Crystal, Symmetry, Method, Remark, Result
amorphous (In2O3)0.379(ZnO)0.331(SnO2)0.29, -, r2SCAN+rVV10, a learned potential made the glass, "κ_min (Cahill-Pohl, 300 K) 0.90 W m⁻¹ K⁻¹; high-temperature limit of the Cahill-Pohl minimum thermal conductivity 1.0 W m⁻¹ K⁻¹; longitudinal speed of sound 4.94 km/s; S-wave velocity 2.49 km/s"
LaFeHf2N4, Cmcm, DFT (r2SCAN), -, Hf-site V_zz 7.02 ×10²¹ V/m²; hafnium electric field gradient (EFG) asymmetry parameter 0.65; size of the Hf NMR quadrupolar coupling C_Q 572 MHz; highest-frequency Hf NQR line 117 MHz